crystal, space group, functional, remark, result
Al₂CoCu, "P4/mmm, No. 123", DFT-PBE, -, total magnetic moment per formula unit 0.44 μB
zircon-type O₄PYb, -, HSE06+D3, -, net magnetic moment 1.00 μB/formula unit
MnSO4, Cmcm, optB88-vdW, in its own antiferromagnetic order, total spin moment 0.00 μB per formula unit
Ba₂CaCu₂O₈Tl₂, "I4/mmm, No. 139", vdW-DF3-opt2, -, magnetic moment 0.00 μB per formula unit